Calculated properties

PBEsol gives TaW3Ag (Cm) a conventional cell volume (10 atoms) of 161.8 Å³.
PBEsol predicts that Pb2TeSe (Pmc21) has a unit cell volume of 250.2 Å³, a number of formula units Z of 2 and a volume per atom of 31.28 Å³.